Computed values

Task: estimate the r²SCAN+rVV10 result for BaCdInBi2 [P63/mmc].
Answer: shear modulus 17 GPa and Young's modulus 43 GPa

Task: estimate the r2SCAN result for Fe5Pt4 [No. 139].
Answer: shear modulus 64 GPa and Young's modulus 174 GPa

Q: What does r2SCAN give for Ti4GaC3 [P63/mmc]?
A: The shear modulus is 149 GPa and the Young's modulus is 353 GPa.

Q: What does r2SCAN give for Au2Cu3Pd3 [No. 47]?
A: The shear modulus is 46.8 GPa, the Young's modulus is 128 GPa, the Poisson ratio is 0.37, the density is 13.1 g/cm³, the hydrostatic bulk modulus is 168 GPa and the universal anisotropy index is 1.3.

Task: estimate the r2SCAN result for Mg2Pd2ScZn2 [No. 12].
Answer: shear modulus 28.7 GPa, Young's modulus 77.6 GPa, Poisson ratio 0.35, density 6.23 g/cm³, hydrostatic bulk modulus 86.3 GPa and universal anisotropy index 5.3

Q: What does r2SCAN give for HgNb15N16 [Fmm2]?
A: The shear modulus is 177 GPa and the Young's modulus is 444 GPa.

Q: What does r2SCAN give for Lu2S5Sc4Si [No. 8]?
A: The shear modulus is 61 GPa and the Young's modulus is 151 GPa.

Task: estimate the r2SCAN result for Ba2IrO4 [I4/mmm].
Answer: shear modulus 55 GPa and Young's modulus 143 GPa

Q: What does r²SCAN+U give for FeO4V [No. 12]?
A: The shear modulus is 47 GPa and the Young's modulus is 128 GPa.

Task: estimate the r2SCAN result for FeMg2Rh4Ti [No. 123].
Answer: shear modulus 87.6 GPa, Young's modulus 225 GPa, Poisson ratio 0.29, density 8.26 g/cm³, hydrostatic bulk modulus 175 GPa and universal anisotropy index 0.01

Q: What does r2SCAN give for Ag2CuS4Sb [No. 121]?
A: The shear modulus is 17.7 GPa, the Young's modulus is 48.5 GPa, the Poisson ratio is 0.37, the density is 4.91 g/cm³, the hydrostatic bulk modulus is 61.0 GPa and the universal anisotropy index is 0.91.

Q: What does r2SCAN give for Be2O7Si2Sr [No. 31]?
A: The shear modulus is 63 GPa and the Young's modulus is 150 GPa.

Q: What does r2SCAN give for MgRhSn [P-62m]?
A: The shear modulus is 39.8 GPa, the Young's modulus is 106 GPa, the Poisson ratio is 0.33, the density is 7.55 g/cm³, the hydrostatic bulk modulus is 98.6 GPa and the universal anisotropy index is 0.77.

Q: What does r2SCAN give for SrPtZn [Pnma]?
A: The shear modulus is 30.0 GPa, the Young's modulus is 79.1 GPa, the Poisson ratio is 0.32, the density is 8.86 g/cm³, the hydrostatic bulk modulus is 72.5 GPa and the universal anisotropy index is 0.42.

Task: estimate the r2SCAN result for HfIrZn [No. 62].
Answer: shear modulus 39 GPa and Young's modulus 110 GPa

Task: estimate the r2SCAN result for Sr3Zn2Ge4 [C2/m].
Answer: shear modulus 40.0 GPa, Young's modulus 95.6 GPa, Poisson ratio 0.20, density 5.14 g/cm³, hydrostatic bulk modulus 50.8 GPa and universal anisotropy index 0.25